Computed values

K2ThSnSe3S (space group Pm) | r2SCAN meta-GGA | mean nearest-neighbour (NN) distance of selenium for a coordination number of 6 3.148 Å | mean nearest-neighbour (NN) distance of sulfur for a coordination number of 6 3.114 Å